First-principles data

| compound | space group | method | mean nearest-neighbour distance of S [Å] |
|---|---|---|---|
| orthorhombic CaSO<sub>2</sub> | Aea2 | r2SCAN | 1.603 |